DFT results

According to r²SCAN+U+rVV10, rock-salt MgO has a net moment of 0.00 μB per formula unit. According to HSEsol, triclinic WCuO4 (remark: in its own antiferromagnetic order) has a total magnetic moment of 0.00 μB/formula unit. According to rev-vdW-DF2, MnFeCo2Ni8 in Fmm2 (remark: another spin order may be lower) has a magnetic moment of 13.69 μB/formula unit. According to r²SCAN+rVV10, monoclinic TlCrCl3 (thallium chromium chloride) in C2/c has a net magnetic moment of 0.00 μB/formula unit.